Q: What does r2SCAN shifted to the HSE06 gap+SOC give for Bi$_2$O$_6$S (space group C2/c)?
A: The refractive index n at 589 nm for polarisation normal to (100) is 2.23, the refractive index at 589 nm for light polarized along b is 2.34 and the refractive index along the c axis at 589 nm is 2.35.

Task: estimate the HSE06 result for the Ge$_{\mathrm{Si}}$-S$_{\mathrm{Si}}$ associate in diamond cubic silicon.
Answer: total spin moment for q = +2 0 μ_B, total spin moment for q = +1 1 μ_B and total spin moment for q = 0 0 μ_B

Q: What does PET-MAD-S 1.6 (machine-learned potential) give for NbHf$_2$B$_4$ (space group Immm)?
A: The incompressibility is 192 GPa.

Q: What does r2SCAN+rVV10 shifted to the HSE06 gap give for PbLiCsSe$_2$ (space group C2/m)?
A: The calculated absorption edge offset above E$_g$ is 0.14 eV, the direct-transition absorption onset at α = 10 × 10⁴ cm⁻¹ is 3.12 eV, the direct optical absorption coefficient α at λ = 589 nm is 0.00 per μm and the theoretical maximum power conversion efficiency of a 0.5 μm thick solar cell from direct absorption is 14.4 %.

Q: What does r2SCAN+rVV10 give for Al3Sc(111) on Ta2C(01−12) (anti-CdI2 structure)?
A: The interface separation energy is 2.90 J/m2, the work of adhesion W$_{ad}$ (at most 2γ_metal) is 2.90 J/m2, the contact angle is 21.2 ° and the equilibrium interfacial distance d$_0$ is 1.95 Å.

Task: estimate the HSE06+SOC result for mobile electrons in SrSb$_2$F$_{12}$ (space group P$\bar{1}$).
Answer: thermoelectric power (TEP) at 300 K with doping of 1e+18 per cubic centimetre -453 uV/K, thermoelectric power (TEP) at 300 K with doping of 1e+19 per cubic centimetre -259 uV/K and thermoelectric power (TEP) at 300 K with doping of 1e+20 per cubic centimetre -96 uV/K

Task: estimate the HSE06 fit to orders result for MnFeF6 (space group C2/c) (transition: Néel).
Answer: paramagnetic Curie temperature θ$_p$ by energy-mapping analysis with HSE06 -224 K

Task: estimate the r2SCAN result for SmCrO3 (space group Pnma).
Answer: Néel temperature excluding 4f moments 140 K, magnetic ordering temperature in the mean-field approximation with 4f moments omitted 196 K, paramagnetic Curie temperature θ$_p$ with 4f moments omitted -208 K, magnon band width 36 meV and maximum spin-wave velocity 12 km s⁻¹